DFT (LDA) gives NaSr4B3N6 [Im-3m] a unit cell volume (Z = 2) of 409.3 Å³. r2SCAN+rVV10 gives monoclinic Sr2Mg(BO3)2 [#12] a unit cell volume of 245.7 Å³, a number of formula units Z of 2 and a volume per atom of 11.17 Å³. DFT (r2SCAN) gives fcc gold a unit cell volume of 70.16 Å³ and a number of atoms in the cell of 4. DFT (r2SCAN) gives orthorhombic Pb2Hg6Se4Te3S [#42] a unit cell volume of 2155 Å³, a number of formula units Z of 4 and a volume per atom of 33.68 Å³. rSCAN predicts that PtTe2 [P-3m1] has a unit cell volume of 78.01 Å³ and a number of atoms in the cell of 3. PET-OMAD-S (machine-learned potential) predicts that tetragonal ZrTi2Ag [#123] has a unit cell volume of 72.10 Å³ and a number of atoms in the cell of 4. GAM predicts that trigonal TaHfMo4 [#164] has a unit cell volume of 101.6 Å³, a number of formula units Z of 1 and a volume per atom of 16.94 Å³. DFT (r2SCAN) gives MoAu2 [Immm] a unit cell volume (Z = 2) of 102.2 Å³. DFT (LDA) gives orthorhombic CaMgAsI [#25] a unit cell volume (Z = 1) of 138.8 Å³. WC predicts that orthorhombic GeSb2Se2Te2 [#44] has a unit cell volume of 410.7 Å³ and a number of atoms in the cell of 14. PET-OMat-S (machine-learned potential) gives orthorhombic FeCo3 [#47] a unit cell volume of 44.31 Å³ and a number of formula units Z of 1. vdW-DF3-opt2 predicts that tetragonal TaNbMoRh [#99] has a unit cell volume of 64.78 Å³ and a number of atoms in the cell of 4. PET-OMat-S (machine-learned potential) gives LaAuAlSi2 [I4mm] a unit cell volume of 200.8 Å³ and a number of atoms in the cell of 10. DFT (PBEsol) predicts that ReO2 [Pbcn] has a unit cell volume of 123.5 Å³ and a number of atoms in the cell of 12. DFT (PBEsol) predicts that thortveitite (scandium disilicate) [#12] has a unit cell volume (Z = 2) of 253.0 Å³. HSE06+D3 gives karrooite (MgTi2O5) [Cmcm] a unit cell volume (32 atoms) of 352.6 Å³. DFT (r2SCAN) gives Ca3Sc2Ti3O12 [Ia-3d] a unit cell volume of 2034 Å³ and a number of atoms in the cell of 160. DFT (PBEsol) gives tetragonal ZrNb5C6 [#123] a unit cell volume (Z = 1) of 135.2 Å³ and a volume per atom of 11.27 Å³. optB86b-vdW predicts that α-quartz germanium oxide has a unit cell volume (Z = 3) of 121.1 Å³. hybrid DFT (HSE06) predicts that Mg2Cd4SeTe5 [P3m1] has a unit cell volume (12 atoms) of 403.7 Å³. r2SCAN+rVV10 gives cubic GdRhZn4 [#216] a unit cell volume of 370.8 Å³, a number of formula units Z of 4 and a volume per atom of 15.45 Å³. r2SCAN+rVV10 gives MoWTe4 [C2/m] a unit cell volume of 616.7 Å³, a number of formula units Z of 4 and a volume per atom of 25.70 Å³. PET-OMAD-S (machine-learned potential) gives orthorhombic InGaTe2 [#31] a unit cell volume of 219.5 Å³ and a number of formula units Z of 2. MACE-MPA-0 (machine-learned potential) predicts that orthorhombic Ta3Nb3Mo2WMn3 [#44] has a unit cell volume of 379.2 Å³ and a number of formula units Z of 2.